Simulation summary

According to DFT (LDA), HfAuAl in P-6m2, No. 187 has a cell volume V of 51.87 Å³ and a number of atoms in the cell of 3. At the r2SCAN+rVV10 level, ThN2H2 in P-3m1, No. 164 shows a cell volume V (5 atoms) of 65.00 Å³. According to DFT (r2SCAN), Li2OsO4 in C2/m, No. 12 has a cell volume V (Z = 2) of 154.4 Å³. According to r2SCAN+D3(BJ)-ATM, BaAg2Ga3 in P6/mmm, No. 191 has a cell volume V (Z = 1) of 126.7 Å³.